Calculated properties

Formula  Symmetry  Functional  Lowest zone-center optical phonon frequency (negative if imaginary) [cm⁻¹]
InAg7  Pmmm, orthorhombic  DFT (PBEsol)  67.52